We ran r2SCAN on V₁₂CuGe₃ (Pmmm, orthorhombic) and found that its unit-cell volume (16 atoms) is 213.0 Å³ and its volume per atom is 13.31 Å³. We ran PBEsol on SnCdSSe (P2/m, monoclinic) and found that its unit-cell volume is 184.0 Å³ and its number of formula units Z is 2. We ran RPBE on SnGe (P6₃/mmc, hexagonal) (remark: doubtful: it relaxed to a cell whose proportions differ from the given one's by over 8%) and found that its unit-cell volume is 103.7 Å³ and its number of atoms in the cell is 4. When Fe₃Al (I4/mmm, tetragonal) is calculated with PBEsol, the unit-cell volume is 181.2 Å³ and the number of formula units Z is 4. When ScCr(BO₃)₂ (R3̄, rhombohedral) is calculated with HSE06, the unit-cell volume (hexagonal axes, 30 atoms) is 279.3 Å³. We ran MACE-MPA-0 (machine-learned potential) on Ti₃VWN₅ (R3m, rhombohedral) and found that its unit-cell volume (hexagonal axes) is 284.1 Å³ and its number of atoms in the cell is 30. We ran r²SCAN+rVV10 on C18H14AuCl2PSe (P-1) and found that its unit-cell volume (74 atoms) is 871.0 Å³ and its volume per atom is 11.77 Å³. When HfCo₄Ge₃ (I4/mmm, tetragonal) is calculated with HSE06 (remark: doubtful: it relaxed to a cell whose proportions differ from the given one's by over 8%), the unit-cell volume is 207.3 Å³ and the number of formula units Z is 2. When BaNd2ZnO5 (I4/mcm) is calculated with r2SCAN, the unit-cell volume (Z = 4) is 529.9 Å³ and the volume per atom is 14.72 Å³. We ran r²SCAN+D3(BJ) on InClBr₂ (P1, triclinic) and found that its unit-cell volume is 239.8 Å³ and its number of formula units Z is 2. We ran PET-MAD-S 1.6 (machine-learned potential) on SrYLuF₈ (C2, monoclinic) and found that its unit-cell volume (Z = 2) is 284.4 Å³. We ran r²SCAN+U on Cr₃Ti₂O₁₂ (Pbcn, orthorhombic) and found that its unit-cell volume (68 atoms) is 1017 Å³.